First-principles data

At the DFT-HSE06 level, (NH<sub>4</sub>)<sub>3</sub>NaLiAl<sub>7</sub>TiF<sub>30</sub> [P1] shows a unit-cell volume of 581.4 Å³ and a number of formula units Z of 1.
According to r2SCAN+rVV10, Cd(NH<sub>3</sub>)<sub>2</sub>Cl<sub>2</sub> [Cmm2] has a unit-cell volume (Z = 2) of 260.3 Å³.
At the DFT (LDA) level, Ga4As3Sb [P-43m] shows a cell volume of 188.9 Å³ and a number of atoms in the cell of 8.
According to PET-MAD-S 1.6 (machine-learned potential), MgTaN2 [I41/amd] has a cell volume V of 162.5 Å³ and a number of atoms in the cell of 16.
At the SevenNet-0 (machine-learned potential) level, W<sub>3</sub>GeSi<sub>5</sub> [Fmm2] shows a volume of the unit cell (36 atoms) of 503.2 Å³.
At the DFT (LDA) level, CuPt-ordered GaP<sub>0.5</sub>As<sub>0.5</sub> [R3m] shows a unit cell volume (hexagonal axes, 12 atoms) of 249.0 Å³.
According to DFT-r2SCAN, CoIr<sub>3</sub> [Pm-3m] has a unit cell volume (4 atoms) of 54.16 Å³.
At the optB88-vdW level, 4H-SnS2 [P63mc] shows a cell volume of 141.0 Å³ and a number of atoms in the cell of 6.
At the r2SCAN+rVV10 level, In<sub>3</sub>SeS<sub>3</sub> [R-3m] shows a unit cell volume (hexagonal axes, Z = 6) of 1007 Å³.
At the SevenNet-0 (machine-learned potential) level, YFeNi<sub>3</sub>Pt [P-6m2] shows a volume of the conventional unit cell (Z = 1) of 89.31 Å³ and a volume per atom of 14.89 Å³.
At the r2SCAN+rVV10 level, Ni<sub>2</sub>RhTe<sub>6</sub> [P-31m] shows a unit cell volume (9 atoms) of 209.0 Å³ and a volume per atom of 23.22 Å³.
According to DFT-r2SCAN, CaCoN [P4<sub>2</sub>/mmc] has a unit cell volume of 89.34 Å³, a number of formula units Z of 2 and a volume per atom of 14.89 Å³.
According to r2SCAN+rVV10, CsTlF2 [P4/nmm] has a unit cell volume (8 atoms) of 177.1 Å³.
At the r2SCAN+rVV10 level, Hg<sub>2</sub>AsCl [Pmma] shows a volume of the conventional unit cell (Z = 4) of 462.1 Å³.
According to r2SCAN+rVV10, RuZr<sub>3</sub>Ni<sub>2</sub>Si<sub>3</sub> [P3m1] has a volume of the unit cell of 152.6 Å³ and a number of formula units Z of 1.
According to r2SCAN+rVV10, ordered Sn<sub>0.5</sub>Ge<sub>0.5</sub>Se [R3m] has a unit cell volume (hexagonal axes, 12 atoms) of 300.6 Å³.